Calculations on Sc3NbPd12 [Im-3m] (spin-orbit: if heavy) with DFT-r2SCAN yield a r2SCAN resistivity of a square wire of width 8 nm at 300 K, including any spin-orbit correction of 29.6 micro-ohm cm. Calculations on tetragonal Ti$_{2}$CN [P4/mmm] with DFT-r2SCAN yield a r2SCAN resistivity of a square wire of width 8 nm at 300 K, including any spin-orbit correction of 19.4 micro-ohm cm, a τ$_{Drude}$ (300 K, r2SCAN, SOC-corrected where applicable) of 9.0 fs, an electrical resistivity due to phonon scattering at 77 K in the Ziman approximation, using r2SCAN with any correction for spin-orbit interaction of 0.89 micro-ohm cm, a Drude plasma energy at the r2SCAN level, with any correction for the spin-orbit interaction of 5.95 eV, a phonon-limited TCR at 300 K (r2SCAN, including any SOC correction) of 0.480 % per K and a resistivity along the most resistive direction divided by that along the least resistive (r²SCAN, any spin-orbit correction included) of 1.20. With DFT-r2SCAN, we obtain for LaMg4Cu [P-62m] a r2SCAN resistivity of a square wire of width 8 nm at 300 K, including any spin-orbit correction of 24.1 micro-ohm cm, a τ$_{Drude}$ (300 K, r2SCAN, SOC-corrected where applicable) of 11.1 fs, an electrical resistivity due to phonon scattering at 77 K in the Ziman approximation, using r2SCAN with any correction for spin-orbit interaction of 6.74 micro-ohm cm, a Drude plasma energy at the r2SCAN level, with any correction for the spin-orbit interaction of 3.41 eV, a temperature coefficient of the phonon-limited resistivity at 300 K of 0.357 % per K and a resistivity along the most resistive direction divided by that along the least resistive (r²SCAN, any spin-orbit correction included) of 3.98.